Simulation summary

Formula; Symmetry; System; Functional; Result
Cr4MnO10; #12; -; PBE+U; E_f -1.9 eV atom⁻¹
Li2Zn2O3; #5; -; DFT (r2SCAN); atomic volume 10 A^3/atom
Li8Tc; #148; treated as non-magnetic; DFT (r2SCAN); "density ρ 1.67 g/cm3; atomisation energy per atom 1.79 eV atom⁻¹; density of states at the Fermi level 0.464 per eV per atom"
CuScSe2; #156; -; DFT (r2SCAN); "clamped-ion dielectric permittivity ε(∞) 10.57; lowest optical phonon frequency 83 cm-1; highest zone-centre vibrational frequency including the LO shift 294 cm-1; largest principal refractive index 3.28; largest principal component of the Born dynamical charge on scandium 4.65 e"